formula; symmetry; functional; result
X1-Y2SiO5; -; r²SCAN; "rms displacement along one axis (O, 0 K) 5.6 pm; rms displacement along one axis (O, 300 K) 8.3 pm; rms displacement along one axis (Si, 0 K) 4.0 pm; rms displacement along one axis (Si, 300 K) 6.1 pm; rms displacement along one axis (Y, 0 K) 3.5 pm; rms displacement along one axis (Y, 300 K) 6.7 pm"
YSc3O6; P21/m; r²SCAN; "rms displacement along one axis (O, 0 K) 5.3 pm; rms displacement along one axis (O, 300 K) 7.0 pm; rms displacement along one axis (Sc, 0 K) 4.0 pm; rms displacement along one axis (Sc, 300 K) 6.3 pm; rms displacement along one axis (Y, 0 K) 3.4 pm; rms displacement along one axis (Y, 300 K) 6.1 pm"